Al3CoMg (#62) by r2SCAN => energy of formation -0.2 eV/atom
TiBe2Ca3Si2As6O20 (#165) by r2SCAN => bulk modulus 66 GPa
Hg3PClI2 (#6) by r2SCAN => energy of formation -0.4 eV/atom
cubic CdS (110) covered by cubic CdSe (110) by r2SCAN+rVV10 with HSE06 band edges => valence offset (film less substrate) 0.61 eV
TaYbSr2O6 (#14) by r2SCAN => energy above hull 0.0 meV/atom, cohesive energy 6.44 eV/atom, density 7.51 g/cm³, formation energy with spin-orbit coupling -3.387 eV/atom
Ga3In4ZnSr2 (#115) by r2SCAN => density 6.13 g/cm³
La6As2P3Te (#12) by r2SCAN+rVV10 => states at the Fermi level per eV per atom of its element (La 5d) 0.32, states at the Fermi level per eV per atom of its element (La 4f) 0.036, states at the Fermi level per eV per atom of its element (As 4s) 0.001, states at the Fermi level per eV per atom of its element (As 4p) 0.059, states at the Fermi level per eV per atom of its element (P 3p) 0.048, states at the Fermi level per eV per atom of its element (Te 5s) 0.001
SnMgPAs (#9) by HSE06 => calculated band gap 1.7 eV
Cu4IrY (#216) by r2SCAN => volume 14 Å³/atom
Cd2OS (#122) by r2SCAN => volume 20 Å³/atom
C12H16CuN2O8 (#2) by r2SCAN+rVV10 => energy above hull 165 meV/atom, cohesive energy 4.78 eV/atom, density 1.90 g/cm³
RbTbS2 (0001) deposited on hexagonal MoS2 (0001) by r2SCAN+rVV10 => work of separation 0.26 J/m², shortest distance across 3.46 Å, interface dipole -2.38 eV